First-principles data

BEEF-vdW run on Fe3Al2Si in P4/mmm (remark: doubtful: it relaxed to a cell whose proportions differ from the given one's by over 8%; another spin order may be lower) finished: magnetic moment per formula unit = 0.95 μB
r2SCAN meta-GGA run on Eu-Pd-Pt compound EuPdPt in Imma, no. 74 finished: net moment per formula unit = 7.03 μB